DFT results

r²SCAN+rVV10 with dielectric-dependent hybrid r²SCAN band edges gives a CdSnP$_2$(100)/MgSiAs$_2$(001) stack (remark: not checked against measurements) a valence offset (film less substrate) of 0.08 eV and a conduction offset (film less substrate) of -0.61 eV. r²SCAN+rVV10 with HSE06 band edges gives a cubic HfO$_2$(111)/CaSe(100) stack a valence offset (film less substrate) of -2.60 eV and a conduction offset (film less substrate) of -0.0104 eV. r²SCAN+rVV10 with HSE06 band edges gives a MgF$_2$(110)/SnO$_2$(100) stack a valence offset (film less substrate) of -1.87 eV and a conduction offset (film less substrate) of 4.90 eV. r²SCAN+rVV10 with HSE06 band edges gives a ZrS$_2$(0001)/ScCl$_3$(0001) stack a valence offset (film less substrate) of 2.10 eV and a conduction offset (film less substrate) of -1.38 eV. r²SCAN+rVV10 with HSE06 band edges predicts that a MoSe$_2$(0001)/BeS(110) stack, lattice match 2 has a valence offset (film less substrate) of 1.70 eV and a conduction offset (film less substrate) of -0.978 eV. r²SCAN+rVV10 with HSE06 band edges gives P63/mmc SrCuAs(10-10) on Pm-3m SrZrO3(100) a valence offset (film less substrate) of 3.65 eV and a conduction offset (film less substrate) of -0.68 eV. r²SCAN+rVV10 with HSE06 band edges predicts that a PbClF(001)/CdZnTe$_2$(001) [zincblende (100)] stack has a valence offset (film less substrate) of -3.45 eV. r²SCAN+rVV10 with HSE06 band edges gives P-3m1 BaMg2Bi2(10-11) on Pmn21 AgCu2PS4(010) a valence offset (film less substrate) of 1.99 eV and a conduction offset (film less substrate) of 0.0661 eV.